Computed values

crystal; symmetry; functional; result
Al3Ga2Sb2P3; Cm; DFT-HSE06; unit cell volume (20 atoms) 469.9 Å³
NaCl-type SnS; -; r²SCAN+rVV10; unit cell volume (8 atoms) 193.0 Å³
BiGa; I4/m; DFT-PBEsol; "unit cell volume 404.6 Å³; number of atoms in the cell 16"
alpha-V2Zn2O7; -; DFT-HSE06; "unit cell volume 591.8 Å³; number of formula units Z 4; volume per atom 13.45 Å³"
PtMgLiSb; F-43m; DFT-r2SCAN; "unit cell volume 277.8 Å³; number of atoms in the cell 16"
rock-salt LiH; -; DFT-PBE; "unit cell volume 64.32 Å³; number of atoms in the cell 8"
Cu3RhY2Ge4; P-4m2; DFT-r2SCAN; unit cell volume (Z = 1) 169.6 Å³
Nb5NaK4O15; Pm; r²SCANh; "unit cell volume 640.0 Å³; number of formula units Z 2"
AuBiS2; Pm; r²SCAN+rVV10; "unit cell volume 195.3 Å³; number of formula units Z 2; volume per atom 24.41 Å³"
SrS4; P2/m; r²SCAN+rVV10; "unit cell volume (5 atoms) 121.5 Å³; volume per atom 24.31 Å³"
AgPdSc; I4mm; SCAN; unit cell volume (Z = 2) 104.8 Å³
IrTaSe4; Pmn21; r²SCAN+rVV10; "unit cell volume 526.3 Å³; number of atoms in the cell 24"
Pb3Cd2S3Se2; Imm2; DFT-r2SCAN; unit cell volume (20 atoms) 655.7 Å³
Sr2TiTaO6; P4/mmm; PBE+U; "unit cell volume (10 atoms) 130.4 Å³; volume per atom 13.04 Å³"
brannerite-type V2MgO6; C2/m; DFT-r2SCAN; "unit cell volume (18 atoms) 202.3 Å³; volume per atom 11.24 Å³"
CuSc2Mg2; I4/mmm; DFT-HSE06; unit cell volume (Z = 2) 209.4 Å³
W2Ti2HfN5; R3m; DFT-PBEsol; "unit cell volume (hexagonal axes) 298.6 Å³; number of formula units Z 3"
cementite (Fe3C); -; MS2; unit cell volume (16 atoms) 149.0 Å³
BiCuCa2; Immm; DFT-r2SCAN; unit cell volume (Z = 2) 212.3 Å³
Ga4P2AsSb; I-4; rSCAN; "unit cell volume 367.4 Å³; number of formula units Z 2"
Fe5CoAl3Si3; Imm2; MACE-MPA-0 (machine-learned potential); "unit cell volume (24 atoms) 258.9 Å³; volume per atom 10.79 Å³"
Al2Ga2PSb2As; C2; revPBE0+SOC; "unit cell volume 406.4 Å³; number of atoms in the cell 16"
corundum-type Mg4Ta2O9; P-3c1; MACE-MPA-0 (machine-learned potential); "unit cell volume (Z = 2) 335.5 Å³; volume per atom 11.18 Å³"
Fe4Ba4O11; Cmmm; DFT-r2SCAN; "unit cell volume 502.4 Å³; number of atoms in the cell 38; volume per atom 13.22 Å³"
Ag; -; DFT (LDA); "unit cell volume (4 atoms) 64.05 Å³; volume per atom 16.01 Å³"
Cu3Au-type InMg3; -; MS2; "unit cell volume 88.43 Å³; number of atoms in the cell 4"
V6NaO15F; Amm2; PBE+U; unit cell volume (46 atoms) 529.0 Å³
Cd4MgBaSb4; P2/m; PET-OMat-S (machine-learned potential); "unit cell volume 305.7 Å³; number of formula units Z 1; volume per atom 30.57 Å³"
Ti2MoGeSi5; C2; r²SCAN+SOC; "unit cell volume (Z = 2) 251.9 Å³; volume per atom 14.00 Å³"
CrNb4; R-3m; DFT-r2SCAN; "unit cell volume (hexagonal axes) 250.3 Å³; number of formula units Z 3; volume per atom 16.69 Å³"
Rh; -; DFT-PBEsol; "unit cell volume 54.01 Å³; number of atoms in the cell 4"
MoTa2As6; C222; DFT-r2SCAN; "unit cell volume 313.1 Å³; number of atoms in the cell 18"